{"formula": "Al4P2AsSb", "sg": "P-4m2, No. 115", "xc": "GGA-PBEsol", "unit cell volume [Å³]": 184.1, "number of formula units Z": 1}